Calculations on KLiFe2I8 (C2/m, No. 12) with r2SCAN+U+rVV10 yield a nearest neighbours (Fe–I) of 2.54 Å, a nearest neighbours (Li–I) of 2.91 Å and a nearest neighbours (K–I) of 3.52 Å.
Calculations on MgRh2IrO6 (R3, No. 146) with r²SCAN yield a nearest neighbours (Mg–O) of 2.00 Å, a nearest neighbours (Ir–O) of 2.01 Å and a nearest neighbours (Rh–O) of 2.04 Å.